orthorhombic SrZnP14 (space group Pnma, No. 62) was studied in r2SCAN, where its b-axis hole mass m_h,b equals 1.4 m₀, its hole effective mass along c equals 2.5 m₀ and its hole effective mass along the a axis equals 3.5 m₀. monoclinic La2OCl3 (space group C2/m, No. 12) was studied in r2SCAN+rVV10, where its m_h at 14° to [001] equals 15 m₀, its hole effective mass at 14 degrees from the direction perpendicular to the bc plane equals 32 m₀ and its b-axis hole mass m_h,b equals 38 m₀. Within r2SCAN, monoclinic CdIn2F8 (space group C2/m, No. 12) is found to have a hole effective mass at 7 degrees from the direction perpendicular to the bc plane of 3.5 m₀, a b-axis hole mass m_h,b of 7.3 m₀ and a m_h at 7° to [001] of 13 m₀. orthorhombic MgGeO3 (space group Pmma, No. 51) was studied in r2SCAN, where its hole effective mass along the a axis equals 1.6 m₀, its hole effective mass along c equals 2.4 m₀ and its b-axis hole mass m_h,b equals 7.4 m₀. Within r2SCAN+rVV10, monoclinic Cs2Ce2CdS6 (space group C2/m, No. 12) is found to have a b-axis hole mass m_h,b of 2.7 m₀, a hole band mass in a direction inclined at 4° to [100] of 3.6 m₀ and a hole effective mass at 4 degrees from the direction perpendicular to the ab plane of 18 m₀. rhombohedral CaRh2TeO6 (space group R3, No. 146) was studied in r2SCAN, where its m_h* (ab plane) equals 2.8 m₀ and its hole effective mass along c equals 7.4 m₀. triclinic C9H16O4 (space group P-1, No. 2) was studied in r2SCAN+rVV10, where its hole effective mass along the a axis equals 14 m₀. orthorhombic NaCoPaO4 (space group Imma, No. 74) was studied in r2SCAN+U, where its b-axis hole mass m_h,b equals 3.4 m₀, its hole effective mass along c equals 5.6 m₀ and its hole effective mass along the a axis equals 14 m₀. huntite-type TbAl3(BO3)4 was studied in r2SCAN, where its m_h* (ab plane) equals 27 m₀. rhombohedral Ra2CuO2Br (space group R-3m, No. 166) was studied in r2SCAN+rVV10, where its m_h* (ab plane) equals 7.1 m₀. orthorhombic FrAuPo (space group Pmma, No. 51) was studied in r2SCAN+rVV10, where its b-axis hole mass m_h,b equals 0.56 m₀, its hole effective mass along c equals 0.68 m₀ and its hole effective mass along the a axis equals 0.76 m₀. Within r2SCAN+rVV10, monoclinic C21H14N2O (space group P21, No. 4) is found to have a m_h at 2° to [001] of 1.7 m₀, a b-axis hole mass m_h,b of 2.7 m₀ and a hole effective mass at 2 degrees from the direction perpendicular to the bc plane of 31 m₀. Ba4AsI5 (space group C2/m) was studied in r2SCAN+rVV10, where its b-axis hole mass m_h,b equals 1.3 m₀ and its hole effective mass along c equals 5.3 m₀. Within r2SCAN+rVV10, monoclinic Ag2HgSnSe2S2 (space group C2, No. 5) is found to have a hole effective mass at 32 degrees from the direction perpendicular to the bc plane of 0.77 m₀, a b-axis hole mass m_h,b of 0.93 m₀ and a m_h at 32° to [001] of 1.0 m₀. Within r2SCAN, orthorhombic Sr2Pa(SH)S4 (space group Cmc21, No. 36) is found to have a hole effective mass along the a axis of 1.4 m₀, a hole effective mass along c of 3.9 m₀ and a b-axis hole mass m_h,b of 14 m₀. monoclinic KCaNiCl6 (space group C2, No. 5) was studied in r2SCAN+U+rVV10, where its hole eff. mass (14° from [10−1]) equals 18 m₀, its hole eff. mass (16° from [101]) equals 38 m₀ and its b-axis hole mass m_h,b equals 41 m₀. Ca4Mn2Al2O11 (space group Fmmm) was studied in r2SCAN+U, where its b-axis hole mass m_h,b equals 0.97 m₀ and its hole effective mass along the a axis equals 0.99 m₀. AgInSnSe4 (space group Imma) was studied in r2SCAN+rVV10, where its b-axis hole mass m_h,b equals 0.60 m₀, its hole effective mass along the a axis equals 0.71 m₀ and its hole effective mass along c equals 0.85 m₀. triclinic C16H32N6NiO14 (space group P-1, No. 2) was studied in r2SCAN+rVV10, where its hole effective mass at 7 degrees from the direction perpendicular to the ab plane equals 36 m₀. Within r2SCAN+U, Li6V2OF11 (space group P1) is found to have a hole eff. mass (2° from [1−10]) of 29 m₀. Within r2SCAN, rhombohedral Co2Sn3Te3 (space group R-3, No. 148) is found to have a m_h* (ab plane) of 0.23 m₀ and a hole effective mass along c of 0.22 m₀. tetragonal ordered AlAs0.5P0.5 (space group I-42d, No. 122) was studied in r2SCAN, where its m_h* (ab plane) equals 0.57 m₀ and its hole effective mass along c equals 0.57 m₀. Within r2SCAN+rVV10, monoclinic C9H18ClNO2 (space group P21, No. 4) is found to have a b-axis hole mass m_h,b of 15 m₀ and a hole band mass in a direction inclined at 2° to [100] of 17 m₀. Within r2SCAN, hexagonal Rb6MgO4 (space group P63mc, No. 186) is found to have a m_h* (ab plane) of 4.3 m₀ and a hole effective mass along c of 3.0 m₀.